Calculated properties

Formula & Space group & Method & Unit cell volume (6 atoms) [Å³] \\
\hline
tetragonal ZrSiO$_4$ (zirconium orthosilicate) & P4/mmm, #123 & PBE+D3(BJ)-ATM & 57.59 \\